DFT results

compound, space group, system, functional, disordering temperature by a learned potential's cluster expansion [K], share of antisites at 1000 K by a learned potential's cluster expansion [%], ordering energy by a learned potential's cluster expansion [meV per atom]
Pd5CuHg3, "I4mm, #107", pair: Cu Pd, "PET-MAD, in a cluster expansion on structures that the potential relaxed and DFT didn't", 2320, 3.6, 67